First-principles data

| formula | space group | method | remark | result |
|---|---|---|---|---|
| Ti7Al | P-6m2, No. 187 | r2SCAN meta-GGA | - | magnetic moment per formula unit 0.00 μB |
| KZnBe3F9 | P-6c2, No. 188 | r2SCAN0 | - | net magnetic moment 0.00 μB/formula unit |
| NaGa(CN2)2 | Pnma, No. 62 | r2SCAN+rVV10 | - | net moment 0.00 μB per formula unit |
| Pb2Lu2O7 | Fd-3m | r2SCAN meta-GGA | - | net moment per formula unit 0.00 μB |
| HgBeTe2 | P-4m2, No. 115 | r2SCAN meta-GGA | - | net moment per formula unit 0.00 μB |
| Li2CaSiO4 | I-42m | r2SCANh | - | net moment 0.00 μB/formula unit |
| BaMnSiO4 | P6_3, No. 173 | DFT (PBE) | - | magnetic moment 0.00 μB per formula unit |
| GeTa4Te4 | Ibam, No. 72 | DFT (PBE) | - | magnetic moment 0.00 μB per formula unit |
| Heusler Co2FeGe | Fm-3m, No. 225 | revTPSS | - | total spin moment 5.75 μB per formula unit |
| Cs2(AsF6)F | R-3, No. 148 | r2SCAN meta-GGA | - | net magnetic moment 0.00 μB per formula unit |
| PbHgSe | Cmme, No. 67 | DFT-LDA | - | net moment 0.00 μB per formula unit |
| PrSCl | P4/nmm, No. 129 | LDA+U+SOC | another spin order may be lower | net magnetic moment 1.90 μB/formula unit |
| SrLaZn2 | P4/mmm, No. 123 | r2SCAN meta-GGA | - | magnetic moment 0.00 μB per formula unit |
| MnF3 | Pm-3m, No. 221 | DFT (PBEsol) | - | magnetic moment 4.0 μB per formula unit |
| Cr2Sn3Si | C2, No. 5 | TASK | not the ground state | magnetic moment 6.67 μB/formula unit |
| IrBiSb | P21/c | r2SCAN meta-GGA | - | total spin moment 0.00 μB per formula unit |